Computed values

We ran DFT (r2SCAN) on Mg₂AgAu₉ (No. 123) and found that its average QTAIM charge of Mg is 1.65 e, its average QTAIM charge of Ag is 0.27 e and its average QTAIM charge of Au is -0.40 e.

We ran r2SCAN+rVV10 on RbK₂CdCl₅ (No. 71) and found that its average QTAIM charge of Rb is 0.89 e, its average QTAIM charge of K is 0.86 e, its average QTAIM charge of Cd is 1.21 e and its average QTAIM charge of Cl is -0.77 e.

When Mg(VO)₂(PO₄)₂ (No. 14) is calculated with r2SCAN+U, the average QTAIM charge of Mg is 1.78 e, the average QTAIM charge of V is 2.24 e, the average QTAIM charge of P is 3.90 e and the average QTAIM charge of O is -1.41 e.

When PtO2 (R-3m) is calculated with r2SCAN+rVV10, the average QTAIM charge of Pt is 1.59 e and the average QTAIM charge of O is -0.80 e.